[a dielectric-dependent hybrid with spin–orbit coupling] LaLuO3/KNbO3 interface, coherently strained to (001)-oriented SrZr0.75Hf0.25O3: calculated Eg(LaLuO3) = 6.594 eV, calculated Eg(KNbO3) = 2.689 eV